First-principles data

1. Cd5SeTe4 (#12): DFT (PBE) unit cell volume 552.1 Å³, number of formula units Z 2
2. SrNiAuGa (R3m): HSE03 unit cell volume (hexagonal axes, Z = 3) 262.8 Å³
3. CdWN2 (P63/mmc): r²SCAN+SOC unit cell volume 90.50 Å³, number of atoms in the cell 8, volume per atom 11.31 Å³
4. Zn2Ba2O2TeSe (#156): DFT (r2SCAN) unit cell volume (Z = 1) 195.6 Å³
5. TaCuSi2 (P4/nmm): PET-OMat-S (machine-learned potential) unit cell volume 114.2 Å³, number of formula units Z 2
6. CrSrO3 (#123): r²SCAN+U unit cell volume 111.4 Å³, number of formula units Z 2, volume per atom 11.14 Å³
7. TaRuBa2O6 (#123): DFT (PBEsol) unit cell volume (Z = 1) 131.0 Å³
8. hexagonal FeBaO3: DFT (r2SCAN) unit cell volume (Z = 6) 374.4 Å³, volume per atom 12.48 Å³
9. Ti4HfC5 (#139): DFT (r2SCAN) unit cell volume (20 atoms) 213.3 Å³
10. PdAl2 (I4/mmm): PET-OMAD-S (machine-learned potential) unit cell volume 89.21 Å³, number of formula units Z 2, volume per atom 14.87 Å³
11. In2MgHfSe4 (P-3m1): DFT (PBEsol) unit cell volume (Z = 1) 211.5 Å³
12. InCuBaSeS2 (#63): r²SCAN+rVV10 unit cell volume 552.5 Å³, number of atoms in the cell 24, volume per atom 23.02 Å³
13. Al31MoSb8As24 (#8): r²SCAN+rVV10 unit cell volume 3110 Å³, number of atoms in the cell 128
14. SnRaLiNaSe4 (#82): PET-MAD-S 1.6 (machine-learned potential) unit cell volume 478.2 Å³, number of atoms in the cell 16
15. spinel In2ZnS4: DFT (PBEsol) unit cell volume 1182 Å³, number of atoms in the cell 56
16. Co3Nb (#166): DFT (PBEsol) unit cell volume (hexagonal axes, Z = 9) 416.4 Å³, volume per atom 11.57 Å³
17. SmN (#225): DFT (r2SCAN) unit cell volume 129.8 Å³, number of formula units Z 4, volume per atom 16.22 Å³
18. HfGeP (#129): PET-MAD-S 1.6 (machine-learned potential) unit cell volume (Z = 2) 105.5 Å³, volume per atom 17.59 Å³
19. TaCo2Te2 (#55): r²SCAN+rVV10 unit cell volume (Z = 4) 392.0 Å³
20. Fe64NiSi63 (Pm-3m): DFT (r2SCAN) unit cell volume 1297 Å³, number of formula units Z 1
21. Ti2GaS (R3m): DFT (r2SCAN) unit cell volume (hexagonal axes, Z = 3) 193.5 Å³
22. Al2CdMgLi2P4 (#82): DFT (r2SCAN) unit cell volume 383.8 Å³, number of formula units Z 2
23. Cs3NiO5C (#2): r²SCAN+U unit cell volume (Z = 2) 437.4 Å³
24. α-FeO2H: DFT (PBE) unit cell volume 141.1 Å³, number of formula units Z 4, volume per atom 8.820 Å³